{"compound": "LiTaMnAs", "space_group": "F-43m", "method": "DFT-r2SCAN", "total spin moment [μB/formula unit]": 0.00}
{"compound": "Cr-Ir-Pd compound CrIr2Pd", "space_group": "R-3m, rhombohedral", "method": "DFT-r2SCAN", "total spin moment [μB/formula unit]": 0.00}
{"compound": "Cr-Mn-Fe-Ga compound CrMnFeGa", "space_group": "I-4m2, tetragonal", "method": "DFT-r2SCAN", "total spin moment [μB/formula unit]": 2.17}
{"compound": "lead tin fluoride PbSnF8", "space_group": "Cmmm, orthorhombic", "method": "DFT-r2SCAN", "total spin moment [μB/formula unit]": 0.00}
{"compound": "copper gold fluoride CuAuF4", "space_group": "C2/m, monoclinic", "method": "r2SCAN+D3(BJ)", "total spin moment [μB/formula unit]": 0.00}
{"compound": "lead cerium plutonium oxide PbCePuO2", "space_group": "I4mm, tetragonal", "method": "DFT-r2SCAN", "total spin moment [μB/formula unit]": 5.58}
{"compound": "GeWO5", "space_group": "P2/c, monoclinic", "method": "r2SCAN+U+rVV10", "total spin moment [μB/formula unit]": 0.00}
{"compound": "HCrO2", "space_group": "Pm, monoclinic", "method": "vdW-DF-C09", "total spin moment [μB/formula unit]": 0.00}